First-principles data

tetragonal Mn₇O₄F₆ (I4̄m2, No. 119) | r2SCAN+U | conventional cell volume (34 atoms) 419.9 Å³
tetragonal BaSrCa₂Sb₂O (I4mm, No. 107) | DFT-HSE06 | conventional cell volume 409.0 Å³ | number of formula units Z 2 | volume per atom 29.21 Å³
cubic RhSn₂ (Fm3̄m, No. 225) | HISS | conventional cell volume (Z = 4) 248.7 Å³
tetragonal Ti₂Zn₂Al (I4/mmm, No. 139) | DFT-r2SCAN | conventional cell volume 152.8 Å³ | number of formula units Z 2